DFT (PBEsol) predicts that Sc5Ni3 (space group P63/mcm) has a total spin moment of 0.00 μB/formula unit.
r2SCAN+SOC gives Ti3AlCo4 (space group Im-3m, cubic) (remark: another spin order may be lower) a net magnetic moment of 2.93 μB per formula unit.
r2SCAN+rVV10 predicts that MgAl2Se4 (space group P-3m1) has a net moment per formula unit of 0.00 μB.
AM05 predicts that Ni2CuZn (space group C2/m, monoclinic) has a net magnetic moment per f.u. of 0.00 Bohr magnetons.